VS2IBr [P-1] by r2SCAN+D3(BJ)-ATM => unit-cell volume 251.0 Å³, number of formula units Z 2
AlIn5P4Sb2 [Pm, no. 6] by BEEF-vdW => unit-cell volume 347.6 Å³, number of formula units Z 1, volume per atom 28.97 Å³
AlRuN [P4/nmm, no. 129] by PBE => unit-cell volume 81.21 Å³, number of formula units Z 2
ZrMgN2 [I41/amd, no. 141] by r²SCAN => unit-cell volume (16 atoms) 183.0 Å³, volume per atom 11.44 Å³